Simulation summary

- distorted perovskite HfS3Sr, evaluated at temperature T = 300 K: DFT (r2SCAN) intragranular κ_lat along the a axis (grain size 100 nm) 1.7 W m⁻¹ K⁻¹, lattice thermal conductivity along the b axis within a single 100 nm grain 1.7 W m⁻¹ K⁻¹, phonon thermal conductivity in the c direction inside one 100 nm grain 1.4 W m⁻¹ K⁻¹
- tetragonal Ag2BeGeSe4 (No. 82), evaluated at temperature T = 300 K: DFT (r2SCAN) intragranular κ_lat along the a axis (grain size 100 nm) 0.71 W m⁻¹ K⁻¹, lattice thermal conductivity along the b axis within a single 100 nm grain 0.71 W m⁻¹ K⁻¹, phonon thermal conductivity in the c direction inside one 100 nm grain 0.52 W m⁻¹ K⁻¹
- orthorhombic AsBiCu2O6 (No. 62), evaluated at temperature T = 300 K: DFT (r2SCAN) intragranular κ_lat along the a axis (grain size 100 nm) 1.6 W m⁻¹ K⁻¹, lattice thermal conductivity along the b axis within a single 100 nm grain 4.0 W m⁻¹ K⁻¹, phonon thermal conductivity in the c direction inside one 100 nm grain 1.4 W m⁻¹ K⁻¹
- rhombohedral nickel hafnium tin oxide Ni2HfSnO6 (No. 146), evaluated at temperature T = 300 K: r2SCAN+U intragranular κ_lat along the a axis (grain size 100 nm) 6.2 W m⁻¹ K⁻¹, lattice thermal conductivity along the b axis within a single 100 nm grain 6.2 W m⁻¹ K⁻¹, phonon thermal conductivity in the c direction inside one 100 nm grain 6.6 W m⁻¹ K⁻¹
- tetragonal zinc aluminum sulfide ZnAl2S4 (No. 82), evaluated at temperature T = 600 K: DFT (r2SCAN) intragranular κ_lat along the a axis (grain size 100 nm) 3.4 W m⁻¹ K⁻¹, lattice thermal conductivity along the b axis within a single 100 nm grain 3.4 W m⁻¹ K⁻¹, phonon thermal conductivity in the c direction inside one 100 nm grain 3.8 W m⁻¹ K⁻¹
- tetragonal copper magnesium tin selenide Cu2MgSnSe4 (No. 111), evaluated at temperature T = 300 K: DFT (r2SCAN) intragranular κ_lat along the a axis (grain size 100 nm) 2.7 W m⁻¹ K⁻¹, lattice thermal conductivity along the b axis within a single 100 nm grain 2.7 W m⁻¹ K⁻¹, phonon thermal conductivity in the c direction inside one 100 nm grain 2.1 W m⁻¹ K⁻¹
- rhombohedral scandium rhodium oxide Sc3RhO6 (No. 148), evaluated at temperature T = 600 K: DFT (r2SCAN) intragranular κ_lat along the a axis (grain size 100 nm) 5.7 W m⁻¹ K⁻¹, lattice thermal conductivity along the b axis within a single 100 nm grain 5.7 W m⁻¹ K⁻¹, phonon thermal conductivity in the c direction inside one 100 nm grain 5.0 W m⁻¹ K⁻¹
- rhombohedral potassium yttrium sulfide KYS2 (No. 166), evaluated at temperature T = 300 K: r2SCAN+rVV10 intragranular κ_lat along the a axis (grain size 100 nm) 5.3 W m⁻¹ K⁻¹, lattice thermal conductivity along the b axis within a single 100 nm grain 5.3 W m⁻¹ K⁻¹, phonon thermal conductivity in the c direction inside one 100 nm grain 2.2 W m⁻¹ K⁻¹